compound, symmetry, functional, result
Sc2Te2S, "C2/c, no. 15", PET-OMAD-S (machine-learned potential), cell volume (Z = 4) 501.9 Å³
copper zinc tin selenide (Cu2ZnSnSe4), "I-42m, no. 121", r2SCAN, cell volume (16 atoms) 369.6 Å³